DFT results

Within HSE06, rhombohedral ordered Cd0.75Zn0.25Se (R3m) is found to have a V/N of 27.5 Å^3/atom. cubic intermetallic ZrCoPtIn (F-43m) was studied in r²SCAN + SOC, where its magnetocrystalline anisotropy K equals 1.15 MJ/m³ and its magnetocrystalline anisotropy energy equals 0.49 meV per magnetic atom. Within r²SCAN+rVV10, Tb3NS3 (Pnma) (remark: 4f moments left out) is found to have a net spin moment of 0.00 μB/atom. Tl2ReBr6 (Fm-3m) was studied in r²SCAN+rVV10, where its number of electrons in occupied 6s states per Tl atom equals 2.0, its normalized first moment of the occupied Tl 6s projected density of states about the VBM equals -4.05 eV, its number of electrons in occupied 6p states per Tl atom equals 0.8, its number of electrons in occupied 5d states per Re atom equals 5.2, its normalized first moment of the occupied Re 5d projected density of states about the VBM equals -2.86 eV and its number of electrons in occupied 4p states per Br atom equals 5.3.